DFT results

InGa2 (I4/mmm) by r²SCAN+SOC -> unit cell volume 124.2 Å³, number of formula units Z 2
HfRh₃Ge₂ (P6₃/mmc, #194) by PBEsol -> volume of the unit cell (12 atoms) 179.0 Å³
Ba2AgBi (Cmcm) by r²SCAN+rVV10 -> unit cell volume (16 atoms) 691.0 Å³
Eu₃SbN (Pm-3m, #221) by r2SCAN -> cell volume V (5 atoms) 126.1 Å³
Ni₂CuGa (I-4m2, #119) by LDA -> unit cell volume 87.74 Å³, number of formula units Z 2
Ag₃VO₄ (Fdd2, #43) by r2SCAN -> unit-cell volume 902.4 Å³, number of formula units Z 8
K₃O₄Cl (I4/mmm, #139) by SevenNet-0 (machine-learned potential) -> cell volume V 349.0 Å³, number of formula units Z 2
Rb₄SSe (R-3m, #166) by rVV10 -> cell volume (hexagonal axes, 18 atoms) 733.4 Å³
Hg2WO4 (C2/c) by PBEsol -> cell volume V 450.8 Å³, number of formula units Z 4
Nb₂S₅ (I4/mmm, #139) by MACE-MPA-0 (machine-learned potential) -> volume of the unit cell (Z = 2) 493.9 Å³, volume per atom 35.28 Å³
SnPb14Si (R3m) by PBEsol -> unit cell volume (hexagonal axes, 48 atoms) 1886 Å³
W₂O₅ (Cmmm, #65) by optB88-vdW -> unit cell volume 180.9 Å³, number of formula units Z 2, volume per atom 12.92 Å³
AlAgF₆ (R-3, #148) by AM05 -> unit cell volume (hexagonal axes) 286.5 Å³, number of atoms in the cell 24
Ti₂Sb (Pnma, #62) by r2SCAN -> unit-cell volume (12 atoms) 225.2 Å³, volume per atom 18.77 Å³
PbBi₃ (R-3m, #166) by r²SCAN+D4 -> volume of the conventional unit cell (hexagonal axes, 60 atoms) 2047 Å³, volume per atom 34.11 Å³
marcasite-type OsP₂ by r2SCAN -> unit cell volume (6 atoms) 88.68 Å³